Zr2Zn2Sn (Cmmm) by PET-MAD, harmonic, at constant volume, on a structure that the potential relaxed and DFT didn't => harmonic heat capacity at 298 K by a learned potential 119.0 J/(mol K)
LaMgNiN2 (P4/nmm) by PET-OMat, harmonic, at constant volume, on a structure that the potential relaxed and DFT didn't => harmonic heat capacity at 298 K by a learned potential 102.0 J/(mol K)